Computed values

Al5PAs2Sb2 (space group R3m)
functional: DFT (r2SCAN)
volume: 24.9 Å³ per atom

CdZn4SeTe4 (space group No. 160), -2.4% (10-10) biaxial strain
functional: hybrid DFT (HSE06)
computed smallest direct gap: 1.229 eV
energy relative to the unstrained cell: 9.318 meV/atom
mean in-plane stress, positive in tension: -2.182 GPa